## Al1 B8 Mg3 (P6/mmm, #191)
MACE-MPA-0 (machine-learned potential) results
energy of formation: -0.2 eV/atom

## Ca2 Co1 O4 (P21/c, #14)
r2SCAN+U results
energy of formation: -2.3 eV/atom

## Fe2 Ir1 O6 (P42/mnm, #136)
r2SCAN+U results
electrons per atom (filled shells, Fe 3d): 5.6
band centre from the Fermi level (filled shells, Fe 3d): -6.10 eV
electrons per atom (filled shells, Ir 5d): 6.1
band centre from the Fermi level (filled shells, Ir 5d): -4.83 eV
electrons per atom (filled shells, O 2p): 5.0
band centre from the Fermi level (filled shells, O 2p): -3.72 eV

## ReTe2 (P-1)
DFT (r2SCAN) results
r2SCAN gap without the coupling: 0.55 eV

## Fe3 Te3 Tl1 (P21/m, #11)
DFT (r2SCAN) results
electrons per atom (filled shells, Tl 6s): 1.9
band centre from the Fermi level (filled shells, Tl 6s): -5.30 eV
electrons per atom (filled shells, Tl 6p): 1.1
electrons per atom (filled shells, Fe 3d): 6.7
band centre from the Fermi level (filled shells, Fe 3d): -2.96 eV
electrons per atom (filled shells, Te 5s): 1.8

## Cu2Cr3TaS8 (R-3m)
HSE12 results
remark: not the ground state
net moment: 0.6 μB/atom

## C1 Ni3 Sc1 (Pm-3m, #221)
DFT (r2SCAN) results
plasma frequency: 3.55 eV
rms Fermi velocity: 2.92 ×10⁵ m/s
resistivity times mean free path: 12.2 ×10⁻¹⁶ Ω m²

## TiO2(112) [I41/amd] grown on ZnO(11-20)
r2SCAN+rVV10 with HSE06 band edges results
valence offset (film less substrate): -0.350 eV
conduction offset (film less substrate): 0.721 eV
experiment: the interface of TiO2 with ZnO: valence band offset = 0.57 eV (ZnO's edge is the higher, TiO2 is anatase), conduction band offset = 0.1 eV (ZnO's edge is the higher, nanostructure, ZnO nanosheets on rutile TiO2 nanowires, XPS and optical gaps)

## Au4 Cu3 V1 (Pmma, #51)
DFT (r2SCAN) results
states at the Fermi level: 0.33 per eV per atom

## amorphous (In2O3)0.724(ZnO)0.276
r2SCAN+rVV10 results
remark: a learned potential made the glass; this method failed its lab check; its conductivities tend to be low
Allen-Feldman thermal conductivity (100 K): 0.455 W/(m K)
Allen-Feldman thermal conductivity (150 K): 0.592 W/(m K)
Allen-Feldman thermal conductivity (200 K): 0.685 W/(m K)
Allen-Feldman thermal conductivity (250 K): 0.748 W/(m K)
Allen-Feldman thermal conductivity (400 K): 0.842 W/(m K)
Allen-Feldman thermal conductivity (500 K): 0.869 W/(m K)

## Au3 In4 N5 Sr8 (Immm, #71)
DFT (r2SCAN) results
mean Bader charge (Sr): 1.41 e
mean Bader charge (Au): -0.19 e
mean Bader charge (In): -0.65 e
mean Bader charge (N): -1.61 e

## Heusler Fe2TiGa
DFT (r2SCAN) results
states at the Fermi level per eV per atom of its element (Fe 3d): 2.24
states at the Fermi level per eV per atom of its element (Ti 3d): 0.44
states at the Fermi level per eV per atom of its element (Ga 4s): 0.042
states at the Fermi level per eV per atom of its element (Ga 4p): 0.31

## Li1 Na1 Te2 Zn1 (P3m1, #156), +3% biaxial strain in the (0001) plane
GLLB-SC results
hole mass (harmonic mean over directions): 0.448 m_e

## ScNi2Al2 (P4/nmm)
DFT (PBEsol) results
remark: without LO-TO splitting
top optical phonon: 399 cm-1

## Au2 Na6 O1 (Fm-3m, #225)
hybrid DFT (HSE06) results
calculated band gap: 0.0 eV

## Bi1 C2 Ge1 Zr4 (P-6m2, #187)
DFT (r2SCAN) results
states at the Fermi level per eV per atom of its element (Zr 4d): 0.60
states at the Fermi level per eV per atom of its element (Ge 4s): 0.024
states at the Fermi level per eV per atom of its element (Ge 4p): 0.40
states at the Fermi level per eV per atom of its element (C 2p): 0.071
states at the Fermi level per eV per atom of its element (Bi 6s): 0.039
states at the Fermi level per eV per atom of its element (Bi 6p): 0.42

## V3MoMn2 (P4/mmm)
DFT (r2SCAN) results
colour CIELAB (L*): 80
colour CIELAB (a*): 1
colour CIELAB (b*): 3
colour CIELAB (C*): 4

## In2CrS4 (Imma), at 300 K
DFT (r2SCAN) results
frequency below which heat is carried in 100 nm grains (50%): 51 cm-1
frequency below which heat is carried in 100 nm grains (90%): 155 cm-1

## C7H15NO4 (P21, #4)
r2SCAN+rVV10 shifted to the HSE06 gap results
onset of direct absorption at 1 per μm: 7.24 eV
calculated onset above band gap: 0.02 eV
onset of direct absorption at 10 per μm: 7.90 eV
direct absorption at 589 nm: 0.00 per μm
efficiency of an ideal solar cell 0.5 μm thick by direct absorption: 0.0 %

## La3 S6 Y1 (P3m1, #156)
LAK results
remark: doubtful: it includes the strain energy of another functional's geometry
energy of formation: -2.5 eV/atom

## BiRhS (P213), (100) surface
DFT (r2SCAN) results
surface energy: 0.9 J/m2

## Na2HgGeO4 (Pmn21)
hybrid DFT (HSE06) results
calculated band gap: 2.8 eV

## Ga2 In1 Ni3 (P6/mmm, #191), (10-11) slab, no spin
DFT (r2SCAN) results
surface energy: 1.6 J/m2

## Au7 F48 Hg1 Sb7 Tc1 (P-1, #2)
r2SCAN+rVV10 results
energy of formation: -2.0 eV/atom